{"formula": "Zr6PtBi2", "sg": "P-62m", "xc": "r²SCAN", "cell volume V (9 atoms) [Å³]": 205.0, "volume per atom [Å³]": 22.78}
{"formula": "Zr4ZnCdS", "sg": "P-1", "xc": "MACE-MPA-0 (machine-learned potential)", "unit-cell volume (Z = 2) [Å³]": 290.7}
{"formula": "magnesium phosphide", "sg": "Pn-3m, no. 224", "xc": "r2SCANh", "volume of the unit cell [Å³]": 214.3, "number of atoms in the cell": 10, "volume per atom [Å³]": 21.43}
{"formula": "Co2Ca2GeN", "sg": "Immm, no. 71", "xc": "r²SCAN", "cell volume V (12 atoms) [Å³]": 206.9}
{"formula": "TlPbKBr6", "sg": "P312, no. 149", "xc": "PBEsol", "cell volume (Z = 1) [Å³]": 336.4, "volume per atom [Å³]": 37.38}
{"formula": "Te5Se7", "sg": "P1, no. 1", "xc": "PBEsol", "volume of the conventional unit cell (12 atoms) [Å³]": 325.5}
{"formula": "AgBrCl", "sg": "P-1, no. 2", "xc": "LDA", "unit-cell volume [Å³]": 142.1, "number of formula units Z": 2}
{"formula": "Cd2SeTe", "sg": "P-4m2", "xc": "PBEsol", "cell volume V [Å³]": 123.4, "number of atoms in the cell": 4}